Simulation summary

compound; theory; remark; result
c-BN(100) on an orthorhombic K₂PtS₂(001) substrate; r2SCAN+rVV10; -; "interface separation energy 0.80 J m-2; shortest nearest-neighbor distance across the interface 2.17 Å; interface dipole 4.15 eV"
rhombohedral Ba₃As₂O₈(0001) on an α-SnWO₄(010) substrate; r2SCAN+rVV10; -; "interface separation energy 0.528 J m-2; shortest nearest-neighbor distance across the interface 2.17 Å; interface dipole -1.28 eV"
cubic PtAl(110) on a monoclinic bismuth diselenide (100) substrate; r2SCAN+rVV10; this method failed a lab check: work of separation; interface separation energy 1.71 J m-2
cubic carbon(100) on a monoclinic yttrium oxyorthogermanate (110) substrate; r2SCAN+rVV10; -; "interface separation energy 1.83 J m-2; shortest nearest-neighbor distance across the interface 1.39 Å; interface dipole 1.57 eV"
hexagonal thallium indium disulfide (0001) on a cubic zinc sulfide (111)A substrate; r2SCAN+rVV10; -; "interface separation energy 0.312 J m-2; shortest nearest-neighbor distance across the interface 2.73 Å; interface dipole -0.165 eV"
orthorhombic chrome carbide (001) on an orthorhombic bismuth indate (100) substrate; r2SCAN+rVV10; this method failed a lab check: work of separation; interface separation energy 2.56 J m-2
calcium(111) coating on cobalt monosilicide (110); r2SCAN+rVV10; this method failed its lab check; "work of interfacial separation per unit area 2.54 J m-2; work of adhesion (capped at twice the metal surface energy) 1.12 J m-2; contact angle (CA) 0 deg"
tetragonal Ti₅Se₄(110) on a cubic SiC₂N₄(100) substrate; r2SCAN+rVV10; this method failed a lab check: work of separation; interface separation energy 0.79 J m-2
cubic strontium selenide (100) on a trigonal Mg₃Nb₆O₁₁(011̄2) substrate; r2SCAN+rVV10; -; "interface separation energy 0.97 J m-2; shortest nearest-neighbor distance across the interface 2.25 Å; interface dipole -1.07 eV"
gallium(010) coating on Ta-terminated tungsten carbide-structured tantalum nitride (101̄1); r2SCAN+rVV10; -; "work of interfacial separation per unit area 3.25 J m-2; work of adhesion (capped at twice the metal surface energy) 2.64 J m-2; contact angle (CA) 0 deg; interfacial distance 2.26 Å"
hexagonal Ti₂AlC(0001) on a tetragonal tungsten trioxide (001) substrate; r2SCAN+rVV10; this method failed a lab check: work of separation; interface separation energy 3.60 J m-2
trigonal Sb₂Te(0001) on a cubic indium arsenide (111)A substrate; r2SCAN+rVV10; this method failed a lab check: work of separation; interface separation energy 0.500 J m-2
orthorhombic Pd₃Te₂(010) on a cubic ruthenium monosilicide (110) substrate; r2SCAN+rVV10; this method failed a lab check: work of separation; interface separation energy 2.46 J m-2
titanium nitride (001) coating on Sn-terminated zirconium tin carbide (0001); r2SCAN+rVV10; -; "work of interfacial separation per unit area 1.87 J m-2; work of adhesion (capped at twice the metal surface energy) 1.87 J m-2; contact angle (CA) 87.3 deg; interfacial distance 2.92 Å"
Fm-3m ThP(100) on I41/amd Mo2N(001); r2SCAN+rVV10; -; "interface separation energy 2.67 J m-2; shortest nearest-neighbor distance across the interface 2.41 Å; junction contact potential -0.869 eV"
Fm-3m KI(110) on Ia-3 In2O3(110); r2SCAN+rVV10; -; "interface separation energy 0.59 J m-2; shortest nearest-neighbor distance across the interface 2.74 Å; interface dipole -0.56 eV"
C15 NdMg₂(110) on a bcc tungsten(110) substrate; r2SCAN+rVV10; -; "interface separation energy 3.00 J m-2; shortest nearest-neighbor distance across the interface 2.85 Å; junction contact potential -1.76 eV"
bcc molybdenum(110) on a cubic TmMg(100) substrate; r2SCAN+rVV10; -; "interface separation energy 3.32 J m-2; shortest nearest-neighbor distance across the interface 2.84 Å; junction contact potential 1.58 eV"
P63/mmc VP(10-10) on Fm-3m Cu(111); r2SCAN+rVV10; -; "interface separation energy 2.57 J m-2; shortest nearest-neighbor distance across the interface 2.20 Å; junction contact potential -0.0249 eV"
Ibam SiS2(010) on Pm-3m SrTiO3(100); r2SCAN+rVV10; -; "interface separation energy 0.420 J m-2; shortest nearest-neighbor distance across the interface 2.82 Å; interface dipole -0.940 eV"
rhombohedral Ba₂PCl(0001) on a cubic hafnium oxide (111) substrate; r2SCAN+rVV10; -; "interface separation energy 0.422 J m-2; shortest nearest-neighbor distance across the interface 2.54 Å; interface dipole -0.110 eV"
tetragonal trinickel phosphide (110) on a trigonal titanium diselenide (0001) substrate; r2SCAN+rVV10; -; "interface separation energy 1.06 J m-2; shortest nearest-neighbor distance across the interface 2.31 Å; junction contact potential -0.63 eV"
monoclinic tantalum pentoxide (100) on an orthorhombic AlInN₂(010) [wurtzite (10-10)] substrate; r2SCAN+rVV10; -; "interface separation energy 1.28 J m-2; shortest nearest-neighbor distance across the interface 2.12 Å; interface dipole 1.29 eV"
bismuth(0001) coating on tantalum carbide (110); r2SCAN+rVV10; -; "work of interfacial separation per unit area 1.37 J m-2; contact angle (CA) 0 deg; interfacial distance 2.37 Å"
Fm-3m TiN(100) on P21/m Ir4Si5(001); r2SCAN+rVV10; -; "interface separation energy 2.12 J m-2; shortest nearest-neighbor distance across the interface 1.77 Å; junction contact potential -1.49 eV"
trigonal CaMg₂Bi₂(0001) on a hexagonal molybdenum disulfide (0001) substrate; r2SCAN+rVV10; -; "interface separation energy 0.458 J m-2; shortest nearest-neighbor distance across the interface 2.71 Å"
rhombohedral RbNdS₂(101̄1) on a tetragonal lanthanum oxytelluride (102) substrate, lattice match 2; r2SCAN+rVV10; -; "interface separation energy 0.574 J m-2; shortest nearest-neighbor distance across the interface 2.67 Å; interface dipole -0.121 eV"
cubic yttrium monoselenide (100) on a monoclinic niobium diantimonide (201̄) substrate; r2SCAN+rVV10; -; "interface separation energy 1.41 J m-2; shortest nearest-neighbor distance across the interface 3.01 Å; junction contact potential -2.15 eV"
fcc platinum(111) on a cubic YPd₃(111) substrate; r2SCAN+rVV10; -; "interface separation energy 3.64 J m-2; shortest nearest-neighbor distance across the interface 2.60 Å; junction contact potential 1.72 eV"
P-3m1 HfSe2(0001) on P63/mmc K3As(0001); r2SCAN+rVV10; -; "interface separation energy 0.612 J m-2; shortest nearest-neighbor distance across the interface 3.14 Å; interface dipole 3.00 eV"
Pnma BiF3(010) on I4/mmm Ca4As2O(001); r2SCAN+rVV10; -; "interface separation energy 1.00 J m-2; shortest nearest-neighbor distance across the interface 2.22 Å; interface dipole 0.88 eV"
Fm-3m KF(100) on Pm-3m SrTiO3(100); r2SCAN+rVV10; -; "interface separation energy 1.80 J m-2; shortest nearest-neighbor distance across the interface 2.07 Å; interface dipole -2.26 eV"